First-principles data

## C4H20MnN2O10S2 in P-1, No. 2
r2SCAN+U+rVV10 shifted to the HSE06 gap results
onset of direct absorption at 1 per μm: 6.17 eV
theoretical onset above band gap: 0.24 eV
onset of direct absorption at 10 per μm: 6.83 eV
direct absorption at 589 nm: 0.00 per μm
efficiency of an ideal solar cell 0.5 μm thick by direct absorption: 0.0 %